Simulation summary

r2SCAN+rVV10 with HSE06 band edges gives interstitial H in KCuS (space group Pnma) (in the growth that favours it most) a formation energy with Fermi level at valence band top (charge +1) of 0.68 eV, a formation energy with Fermi level at valence band top (charge 0) of 1.53 eV and a formation energy with Fermi level at valence band top (charge -1) of 3.34 eV.

DFT-r2SCAN predicts that AuGeNd (space group P63mc) has a reflectance (450 nm) of 43 %, a reflectance (550 nm) of 53 %, a reflectance (633 nm) of 63 % and a reflectance (650 nm) of 64 %.

r2SCAN+rVV10 gives BaSi2Sr2Zn2 (space group R-3m) an electrons outside the atoms per formula unit of 0.44.

DFT-r2SCAN predicts that Cr2NpRb2S6 (space group C2/m) has a field gradient Vzz (Rb) of -8.22 ×10²¹ V/m², a field gradient's asymmetry (Rb) of 0.12, a quadrupole coupling size (Rb) of 26.5 MHz, a highest NQR line (Rb) of 13.3 MHz, a field gradient Vzz (Cr) of -0.60 ×10²¹ V/m² and a field gradient's asymmetry (Cr) of 0.13.

r2SCAN shifted to the HSE06 gap gives Cs2O8P2Ti (space group Pnma) an onset of direct absorption at 1 per μm of 5.70 eV, a computed onset above band gap of 0.06 eV, an onset of direct absorption at 10 per μm of 6.59 eV, a direct absorption at 589 nm of 0.00 per μm and an efficiency of an ideal solar cell 0.5 μm thick by direct absorption of 0.0 %.

r2SCAN+U predicts that AsH4Mn3O8 (space group Pnma) has an electron density of states mass of 17 m_e, an effective density of conduction states at 300 K of 1.8e+21 per cm³, a distance to the next conduction band of its spin of 0.00 eV, a hole mass of 30 m_e, a hole density of states mass of 14 m_e and an effective density of valence states at 300 K of 1.3e+21 per cm³.

DFT-r2SCAN predicts that MgPt2SnSr (space group I-4m2) has an interband ε2 (3 eV) of 9.1 and an interband ε2 (5 eV) of 4.9.

r2SCAN+rVV10 gives MgPd(100) (Pm-3m)/6H silicon carbide (10-10) a shortest distance across of 2.08 Å and an interface dipole of -0.75 eV.